DFT results

HSE run on NaCaSiO4H [P21] finished: computed bandgap energy = 6.29 eV
r2SCAN+U run on WGaBaO5 [C2/c] finished: conduction-band effective mass = 2.80 m_e
r2SCAN+U+rVV10 run on MoO9HS2 [P21/c] finished: B/G ratio = 1.55, longitudinal speed of sound = 4.93 km s⁻¹, sound velocity v_T (shear mode) = 2.90 km s⁻¹, Debye sound velocity v_D = 3.22 km s⁻¹, characteristic Debye temperature Θ = 420 K, minimum lattice thermal conductivity = 1.1 W/(m K)
r2SCAN with HSE06 band edges run on BaTiO3 [Amm2], O vacancy, site 4e at 0.5 0.24 0.27, in the growth that favours it most (remark: further charges may be stable; By its imaginary polar vibration the perfect crystal would distort at 0 K, and these numbers are for the undistorted form) finished: defect formation energy at mid-gap = -2.63 eV
r2SCAN+U run on IrSnFeO6 [P-31c] finished: site-resolved magnetic moment (Fe) = 4.03 μ_B, site-resolved magnetic moment (Ir) = -0.72 μ_B, site-resolved magnetic moment (O) = -0.05 μ_B
r²SCAN run on AlIrRhFe [F-43m] finished: unscreened free-electron (Drude) plasma energy = 4.57 eV, energy of the lowest-lying plasmon = 20.19 eV, solar-weighted absorptance of an optically thick sample = 47 %, VLT (10 nm film) = 15 %, mean imaginary dielectric constant ε₂ due to interband transitions at wavelengths of 800 to 2500 nm = 15
GGA-PBEsol run on MoNb4Ta [Cmmm] finished: volume = 17.1 A^3/atom
r²SCAN run on Zn2AuPtMg2Sc2 [P-4m2] finished: mean Bader basin volume V_Bader of Sc = 11.0 Å3, mean Bader basin volume V_Bader of Mg = 5.8 Å3, mean Bader basin volume V_Bader of Pt = 31.9 Å3, mean Bader basin volume V_Bader of Au = 31.4 Å3, mean Bader basin volume V_Bader of Zn = 21.2 Å3